DFT results

Crystal, Space group, Theory, Unit-cell volume [Å³], Number of atoms in the cell
La2Zn2AlIn, "Cm, monoclinic", r²SCAN, 291.2, 12